Calculated properties

Task: estimate the r2SCAN result for aluminate sodalite Sr4Al6O12S (remark: signs depend on the cell's orientation).
Answer: second-harmonic coefficient (d14) -0.74 pm/V

Task: estimate the r2SCAN result for orthorhombic Y4O4S3 (Amm2) (remark: signs depend on the cell's orientation).
Answer: second-harmonic coefficient (d31) -6.33 pm/V, second-harmonic coefficient (d33) -1.95 pm/V and second-harmonic coefficient (d32) -0.44 pm/V

Task: estimate the r2SCAN result for trigonal Ba3Ge6O9N4 (P3) (remark: signs depend on the cell's orientation).
Answer: second-harmonic coefficient (d11) 0.62 pm/V, second-harmonic coefficient (d22) -0.52 pm/V, second-harmonic coefficient (d33) -0.49 pm/V and second-harmonic coefficient (d31) -0.22 pm/V

Q: What does r2SCAN give for Y6MgSi2S14 (P3) (remark: signs depend on the cell's orientation)?
A: The second-harmonic coefficient (d33) is -3.86 pm/V, the second-harmonic coefficient (d22) is -0.23 pm/V, the second-harmonic coefficient (d11) is -0.20 pm/V and the second-harmonic coefficient (d31) is -0.18 pm/V.

Q: What does r2SCAN give for tetragonal Zn2GeS4 (I-42m) (remark: signs depend on the cell's orientation)?
A: The second-harmonic coefficient (d14) is 17.9 pm/V.

Task: estimate the r2SCAN result for orthorhombic Te2SeO7 (Pmn2_1) (remark: signs depend on the cell's orientation).
Answer: second-harmonic coefficient (d33) -3.75 pm/V, second-harmonic coefficient (d31) -2.06 pm/V and second-harmonic coefficient (d32) 0.10 pm/V

Task: estimate the r2SCAN result for tetragonal YAgSe2 (P-42_1m) (remark: signs depend on the cell's orientation).
Answer: second-harmonic coefficient (d14) -3.45 pm/V